First-principles data

formula	symmetry	case	functional	remark	result
Al3NAs2	I-4m2	+1.5% uniaxial strain along [110]	GLLB-SC	-	calculated smallest direct gap 1.222 eV
SrCaSi	Pnma	(100) face, top layer Sr, then Ca	r2SCAN	-	calculated gap at face 0.69 eV
D03-ordered triiron aluminide	-	Zn dopant on a Fe site (next to 8 Fe), 1 in 24	BEEF-vdW	doubtful: it includes the strain energy of another functional's geometry	substitution energy 0.55 eV
Pb2RuTaO6	P4/mmm	at 15 GPa	PBEsol+DMFT	-	largest lasting moment of a d shell in the paramagnet 0.481 μB; largest instantaneous moment of a d shell 1.342 μB; mass enhancement of the quasiparticles 1.699
La2Rh2Al3	C2/m	-	r2SCAN	-	field gradient Vzz (La) -14.9 ×10²¹ V/m²; field gradient's asymmetry (La) 0.66; quadrupole coupling size (La) 74.1 MHz; highest NQR line (La) 15.2 MHz; field gradient Vzz (Rh) 12.0 ×10²¹ V/m²; field gradient's asymmetry (Rh) 0.32
HfSeS/PdSe2 van der Waals heterostructure	-	-	r2SCAN+rVV10	-	binding energy 13.82 meV/Å²; spacing 3.251 Å; interface dipole 0.044 eV
Rb2CuZnF6	I4/mmm	-	r2SCAN	-	distance to the next valence band of its spin 0.39 eV
amorphous Si0.91Ca0.09O1.18N0.48	-	-	r2SCAN with HSE06's shift	a learned potential made the glass	calculated Tauc gap 5.36 eV; refractive index at 633 nm 1.637
VSi	Pnma	-	optB88-vdW	-	density of states within about 0.2 eV of the Fermi level 0.884 states/eV per atom
Zr3Ni12Al	P4/mmm	-	r2SCAN	-	electrons per atom (filled shells, Zr 4d) 3.3; band centre from the Fermi level (filled shells, Zr 4d) -3.20 eV; electrons per atom (filled shells, Ni 3d) 8.9; band centre from the Fermi level (filled shells, Ni 3d) -2.03 eV; electrons per atom (filled shells, Al 3p) 2.5; band centre from the Fermi level (filled shells, Al 3p) -4.20 eV
Mn2FeAs	F-43m	+1% uniaxial strain along [111], other dimensions held	PBEsol	-	density of states within about 0.2 eV of the Fermi level 0.781 states/eV per atom; mean Fermi velocity 1.662 10⁵ m/s; spin polarisation near the Fermi level 96.81 %; largest spin moment on one atom 2.644 μB; energy relative to the unstrained cell 1.296 meV/atom; uniaxial stress, positive in tension 3.806 GPa
niobium(V) oxide	P212121	-	r2SCAN	signs depend on the cell's orientation	second-harmonic coefficient (d14) 0.61 pm/V